DFT results

Formula; Theory; Interface energy per unit area [J/m^2]
Ho on CdTe(110); r²SCAN; -2.01
Tb on BP(001); r²SCAN; -2.32
zirconium carbide/AlGaN₂(0001) Schottky junction; r²SCAN; 0.97
trimolybdenum silicide/silicon(111) Schottky junction, with Au segregation; r²SCAN; 1.15